Computed values

Cs2KHS2O8 (C2/m, no. 12) by DFT-PBEsol → unit cell volume 472.9 Å³, number of formula units Z 2
PdGeSe (Pca21) by DFT-r2SCAN → unit cell volume (12 atoms) 224.9 Å³, volume per atom 18.74 Å³
GaScB2N4 (I-4m2) by vdW-DF3-opt1 → unit cell volume 157.2 Å³, number of atoms in the cell 16
gamma-Ge3N4 (Fd-3m) by PET-OMat-S (machine-learned potential) → volume of the conventional unit cell (Z = 8) 573.2 Å³
hafnium chromium carbide (HfCrC) (P3m1, no. 156) by rMS-RPBEl → unit cell volume 40.05 Å³, number of atoms in the cell 3
Ca5GeAs2 (Cmcm, no. 63) by r²SCAN+rVV10 → unit cell volume (32 atoms) 855.0 Å³
SnGeSi4N8 (I-4, no. 82) by GFN1-xTB (tight binding) → cell volume V 313.7 Å³, number of formula units Z 2, volume per atom 11.20 Å³
BaAgIn6 intermetallic (P4/mmm, no. 123) by DFT-r2SCAN → unit cell volume 222.7 Å³, number of atoms in the cell 8
tungsten manganese silicide (W4MnSi2) (P21/m, no. 11) by DFT-r2SCAN → unit-cell volume (70 atoms) 1014 Å³, volume per atom 14.48 Å³
zirconium titanium platinum silicide (Zr2TiPt4Si4) (Immm, no. 71) by DFT-HSE06 → unit-cell volume 349.8 Å³, number of formula units Z 2
HfOF2 (P4/mmm, no. 123) by DFT-HSE06 → volume of the conventional unit cell 68.24 Å³, number of atoms in the cell 4, volume per atom 17.06 Å³
sodium lithium indium antimonide (Na2Li4InSb) (R-3m, no. 166) by MACE-MPA-0 (machine-learned potential) → unit cell volume (hexagonal axes) 503.2 Å³, number of formula units Z 3
VGeO4 (I41md, no. 109) by DFT-r2SCAN → unit cell volume (Z = 4) 229.1 Å³, volume per atom 9.547 Å³
calcium tantalum oxide (Ca2Ta2O7) (C2/m, no. 12) by r²SCAN+D3(BJ) → cell volume 349.1 Å³, number of formula units Z 2
YNi2Ga (P63/mmc) by DFT-r2SCAN → cell volume V (8 atoms) 130.2 Å³, volume per atom 16.27 Å³
yttrium copper arsenide (Y2Cu4As5) (I4/mmm, no. 139) by DFT-PBEsol → cell volume V 378.7 Å³, number of formula units Z 2
SrBaHfZrO6 (P4/mmm, no. 123) by MACE-MPA-0 (machine-learned potential) → unit cell volume (20 atoms) 296.2 Å³
hafnium osmium silicide (Hf2OsSi2) (C2/m, no. 12) by DFT-PBEsol → volume of the unit cell (20 atoms) 326.6 Å³
iridium nickel magnesium boride (IrNi2MgB) (P4/mmm, no. 123) by OFR2 → cell volume 59.93 Å³, number of atoms in the cell 5, volume per atom 11.99 Å³
LuMoO4Cl (P-1) by DFT-PBEsol → conventional cell volume 231.9 Å³, number of atoms in the cell 14
alpha-cristobalite GeO2 (P41212, no. 92) by MACE-MPA-0 (machine-learned potential) → unit-cell volume (12 atoms) 193.2 Å³
Sc4Co intermetallic (I4/m, no. 87) by PET-OMat-S (machine-learned potential) → cell volume 209.9 Å³, number of atoms in the cell 10, volume per atom 20.99 Å³
Ag3Br3Cl2 (Cm, no. 8) by PET-OMat-S (machine-learned potential) → unit cell volume 471.4 Å³, number of formula units Z 2
Mg2Cd3Se5 (I-4m2) by BLYP → cell volume V 593.6 Å³, number of atoms in the cell 20, volume per atom 29.68 Å³
Ga2AlBN4 (Pm) by PET-OMat-S+D3(BJ) (machine-learned potential) → unit-cell volume (Z = 1) 77.74 Å³
B1 RbF by DFT-PBE → cell volume V 189.5 Å³, number of formula units Z 4
Ga3Al2PAs4 (R3m) by PBE+D3(BJ) → conventional cell volume (hexagonal axes) 673.3 Å³, number of formula units Z 3
titanium tantalum nickel silicide (TiTaNi2Si2) (Amm2, no. 38) by TM → unit-cell volume (12 atoms) 160.5 Å³, volume per atom 13.37 Å³
PtAuGa4 intermetallic (P4/mmm, no. 123) by DFT-r2SCAN → cell volume (6 atoms) 108.4 Å³
platinum palladium silicide (PtPdSi4) (R-3m, no. 166) by PET-OMat-S (machine-learned potential) → unit cell volume (hexagonal axes, 18 atoms) 279.2 Å³
NbSb2O3 (P4/mmm, no. 123) by r²SCAN+rVV10 → volume of the conventional unit cell 90.82 Å³, number of atoms in the cell 6, volume per atom 15.14 Å³
sodium rhodium titanium selenide (Na5RhTi2Se8) (C2/m, no. 12) by r²SCAN+rVV10 → unit-cell volume (Z = 2) 676.5 Å³